{"formula": "ordered Cd0.5Zn0.5Te", "sg": "#122", "xc": "bond-order (force field)", "unit-cell volume [Å³]": 488.4, "number of atoms in the cell": 16}